compound	space group	case	functional	remark	result
MnFePd4Ga2	P4/mmm, tetragonal	-	DFT (r2SCAN)	-	avg. Bader charge (Mn) 0.91 e; avg. Bader charge (Fe) 0.72 e; avg. Bader charge (Pd) -0.65 e; avg. Bader charge (Ga) 0.48 e
Ba3In2O6	I4/mmm	-	hybrid DFT (HSE06)	-	theoretical smallest direct gap 2.89 eV; density 6.44 g/cc; E_hull (compound itself excluded from the hull) -7 meV atom⁻¹
Pd6Au3Zn	P21/m, monoclinic	-	DFT (r2SCAN)	-	density of states at the Fermi level 0.67 per eV per atom
Lu2RuNi3	R-3m, rhombohedral	-1.2% biaxial strain in the (10-10) plane	PET-OMat-S (machine-learned potential)	without LO-TO splitting	ω_max(Γ) 286 cm^-1
HgGeAsBr	P3m1, trigonal	-	r2SCAN+rVV10	-	Vzz at the Ge nucleus 0.99 ×10²¹ V/m²; asymmetry parameter of the electric field gradient at Ge 0.00; size of the Ge NMR quadrupolar coupling CQ 4.69 MHz; highest ν_NQR(Ge) 0.782 MHz; Vzz at the As nucleus -10.7 ×10²¹ V/m²; asymmetry parameter of the electric field gradient at As 0.00
Ta2Nb4Si5	Ibam, orthorhombic	-	DFT (r2SCAN)	-	n(Ta 5d) per atom summed over filled states 4.2; centroid of the occupied Ta 5d PDOS (EF = 0) -3.16 eV; n(Nb 4d) per atom summed over filled states 4.4; centroid of the occupied Nb 4d PDOS (EF = 0) -2.67 eV; n(Si 3p) per atom summed over filled states 2.8; centroid of the occupied Si 3p PDOS (EF = 0) -3.95 eV
Ca2PtAl4Ge2	I4/mmm, tetragonal	-	DFT (r2SCAN)	-	ε1 at 633 nm 19; imaginary part of the dielectric constant at a wavelength of 633 nm 14
F-43m InP(100) on I-42d CdSnAs2(100), fit 3	-	-	hybrid DFT (HSE06)	not checked against measurements	valence band offset ΔEv (positive if lower in the substrate) -0.48 eV; conduction band offset ΔEc (positive if lower in the substrate) 0.72 eV